According to PBEsol, I1 In2 Rb2 Sb2 (space group I4/mmm, no. 139) has a unit cell volume of 542.2 Å³ and a number of formula units Z of 2.

At the r2SCAN level, Cl1 Cs3 O1 (space group Pnma, no. 62) shows a cell volume V of 695.0 Å³, a number of atoms in the cell of 20 and a volume per atom of 34.75 Å³.

At the SevenNet-0 (machine-learned potential) level, Ga2 S1 Se2 (space group Cm, no. 8) shows a conventional cell volume (Z = 2) of 248.9 Å³.

At the SevenNet-0+D3(BJ) (machine-learned potential) level, Hf2 S6 Zr1 (space group P-3m1, no. 164) shows a conventional cell volume (9 atoms) of 194.0 Å³ and a volume per atom of 21.55 Å³.

At the LDA level, Cu1 Sb1 Te2 (space group R3m, no. 160) shows a cell volume V (hexagonal axes) of 364.0 Å³ and a number of formula units Z of 3.

According to r2SCAN+rVV10, Zn2TeSe (space group R3m) has a volume of the conventional unit cell (hexagonal axes, 12 atoms) of 303.0 Å³ and a volume per atom of 25.25 Å³.

At the PBEsol level, Co2 Mn1 Ni2 W5 (space group P4/mmm, no. 123) shows a unit cell volume (10 atoms) of 130.0 Å³.

At the PBE0 level, Ga2 Mg1 N2 (space group R-3m, no. 166) shows a unit cell volume (hexagonal axes) of 174.1 Å³ and a number of atoms in the cell of 15.

According to MS1, W4GaTe4Se4 (space group F-43m) has a unit-cell volume of 1206 Å³ and a number of atoms in the cell of 52.

At the PBEsol level, Bi6 Ce1 La2 Sn3 (space group C2/m, no. 12) shows a unit-cell volume of 682.5 Å³ and a number of formula units Z of 2.

According to PBEsol, S7 Se1 Zn8 (space group P3m1, no. 156) has a unit cell volume of 314.0 Å³, a number of formula units Z of 1 and a volume per atom of 19.62 Å³.

According to r2SCAN+rVV10, Cl1 Co2 I1 Se2 (space group Pmm2, no. 25) has a conventional cell volume of 128.5 Å³, a number of formula units Z of 1 and a volume per atom of 21.42 Å³.